Computed values

## orthorhombic AlAs2Ga4P3 (space group Imm2, no. 44)
WC results
calculated smallest direct gap: 1.425 eV